First-principles data

At the r2SCAN+U level, monoclinic Sr2CrO4 in P21/c, No. 14 shows an energy offset ΔE to the next same-spin valence band of 0.00 eV.

At the DFT-r2SCAN level, orthorhombic Y2Au3Zn2 in Cmcm, No. 63 shows an unscreened plasma frequency of 3.86 eV, an rms Fermi velocity ⟨v_F²⟩^(1/2) of 4.79 ×10⁵ m/s, a ρ·λ of 17.0 ×10⁻¹⁶ Ω m², a ħω_p,min of 2.58 eV, a Drude plasma energy (maximum over directions) of 5.31 eV and a ρ × λ (best axis) of 9.43 ×10⁻¹⁶ Ω m².

At the AM05+U level, rhombohedral CrSbF6 in R-3, No. 148 (shear strain of +3% between the [1-100] and [0001] directions) shows a magnetic moment per atom of 0.38 μB per atom.

At the DFT-r2SCAN level, rhombohedral In2Ga5P6Sb in R3m, No. 160 (in the In2Ga5As6Sb lattice) shows an average distance from each atom to its closest neighbor of 2.467 Å and an average of the 4 shortest interatomic distances from the P site of 2.517 Å.

According to DFT-r2SCAN, YMg2Sn2 in P4/mmm has an atomic volume of 25.2 Å³ per atom.

According to DFT-r2SCAN, rhombohedral Cu8AuSe6 in R-3, No. 148 has a Cu-3d N(EF) per eV per Cu atom of 0.24, an Au-5d N(EF) per eV per Au atom of 0.59 and a Se-4p N(EF) per eV per Se atom of 0.65.

According to r2SCAN+rVV10, K2TaCl6 in I4/mmm has an electron density-of-states effective mass of 2.7 m0, a conduction band effective density of states Nc at 300 K of 1.1e+20 cm⁻³, an energy of the next same-spin conduction band above the lowest conduction band of 0.04 eV, a hole effective mass mp* of 36 m0, a hole DOS mass mdh of 16 m0 and an effective DOS Nv (T = 300 K) of 1.7e+21 cm⁻³.

At the DFT-PBEsol level, the triclinic Fe13Ge2(11-2) surface in P-1, No. 2 shows a γ_surf of 2.49 J m-2.

According to HSE06@PBE, trigonal Ga2Al2Se3S in P3m1, No. 156 (under 3 GPa pressure) has a calculated lowest direct band-gap energy E_dir of 2.341 eV.

According to DFT-HSE06, cubic MgCd3S4 in P-43m, No. 215 has a calculated minimum direct band gap of 2.70 eV and a calculated SOC-corrected band gap of 2.68 eV.

At the r2SCAN+rVV10 level, Zr2SnSe6 in C2/m shows an atomic volume of 26.7 Å³ per atom.

According to DFT-r2SCAN, trigonal SrZrRuO6 in P-31c, No. 163 has a volume magnetization μ0M of 0.18 T and a spin polarization at the Fermi level of 100 %.

According to DFT-r2SCAN, orthorhombic sodium orthovanadate in Pmn21, No. 31 has a G of 17 GPa and a Young's modulus E of 47 GPa.

According to DFT-r2SCAN, WPd3 in Pmmn has a volume-specific absorption cross-section σ_abs/V of a small sphere in H₂O (400–700 nm) of 7.9 μm²/μm³ and a volume-specific absorption cross-section σ_abs/V of a small sphere in H₂O (700–1350 nm) of 2.6 μm²/μm³.

According to r2SCAN+rVV10, monoclinic germanium diselenide in C2/c, No. 15 has a maximum directional lattice thermal conductivity at 300 K from the Boltzmann transport equation with r2SCAN of 11.65 W/m·K.

At the DFT-r2SCAN level, rhombohedral In3Al in R-3m, No. 166 shows a volume-specific absorption cross-section σ_abs/V of a small sphere in H₂O (400–700 nm) of 2.5 μm²/μm³ and a volume-specific absorption cross-section σ_abs/V of a small sphere in H₂O (700–1350 nm) of 0.68 μm²/μm³.